First-principles data

Rb$_4$MoS$_4$ [No. 215]
functional: GGA-PBE
volume of the unit cell: 309.0 Å³
number of formula units Z: 1